First-principles data

| Crystal | Space group | Theory | Unit cell volume (hexagonal axes, Z = 3) [Å³] |
|---|---|---|---|
| Li3 Ni1 Si1 | R3m | DFT-PBEsol | 188.4 |